HfPd6Sn (P4/mmm), interstitial He
functional: r²SCAN
change of the cell's net moment with one He atom added: 0.00 μB